Within DFT (r2SCAN), TcNi [P4/mmm] is found to have a volume of the conventional unit cell (2 atoms) of 24.68 Å³. Within DFT-LDA, tetragonal Mg2KGaS4 [I-42m] is found to have a volume of the conventional unit cell of 350.7 Å³ and a number of formula units Z of 2.